Q: What does r²SCAN+U give for trigonal CsFeO8S2 (P-3m1)?
A: The mean Cs Bader volume is 35.7 Å^3, the mean Fe Bader volume is 7.4 Å^3, the mean S Bader volume is 3.5 Å^3 and the mean O Bader volume is 16.3 Å^3.

Q: What does strained cells' stresses (r²SCAN) give for rhombohedral HgSSeZn (R3m)?
A: The longitudinal modulus CL as entered in AMSET is 89 GPa.

Task: estimate the r²SCAN result for orthorhombic InZn3 (Cmcm).
Answer: mean Zn Bader volume 16.0 Å^3 and mean In Bader volume 22.5 Å^3

Q: What does HISS give for tetragonal Pd5SnTe2 (I4/mmm)?
A: The computed band-gap energy is 0.00 eV.

Task: estimate the r²SCAN+rVV10 result for the AlGaAs2(001) (P-4m2) [zincblende (100)]/ZnTe(110) (F-43m) interface.
Answer: work per unit area to separate the interface into two free surfaces 0.262 J/m², minimum atom–atom distance between film and substrate 2.45 Å and interfacial dipole shift 8.05e-05 eV

Q: What does r²SCAN+rVV10 give for monoclinic BiMoS (C2/m)?
A: The σ_abs/V for a small spherical nanoparticle in water at λ = 400–700 nm is 11 μm²/μm³ and the σ_abs/V for a small spherical nanoparticle in water at λ = 700–1350 nm is 3.8 μm²/μm³.

Q: What does HSE06 give for Li replacing Sr (Li_Sr) in trigonal Mg2Sb2Sr (P-3m1)?
A: The (-1/0) level relative to the valence band maximum is 0.04 eV and the (-1/0) level's depth below the conduction band minimum is 1.47 eV.

Q: What does PBEsol give for tetragonal Al4Cr (I4/m) (spins antiparallel between neighbouring (001) planes)?
A: The magnetic moment per atom is 0.00 μB per atom.

Task: estimate the r²SCAN result for the crystalline NbTaN2–a-HfSiO4 interface, with 2 O/nm² at the interface (remark: a learned potential made the glass).
Answer: vacuum work function of the separated metal slab 4.854 eV and ideal work of separation with unrelaxed surfaces 2.777 J/m²

Q: What does r²SCAN give for rhombohedral Ce5Gd2O13 (R3m)?
A: The E_f is -3.68 eV per atom.

Task: estimate the HSE06 result for Na2LiInBr4 (Cmcm).
Answer: computed minimum direct energy gap 4.26 eV and computed band gap in the presence of spin-orbit coupling 4.17 eV

Q: What does r²SCAN give for orthorhombic Ca3H2Pb (Cmcm)?
A: The mean Bader effective charge QB of Ca is 1.38 e, the mean Bader effective charge QB of Pb is -2.52 e and the mean Bader effective charge QB of H is -0.80 e.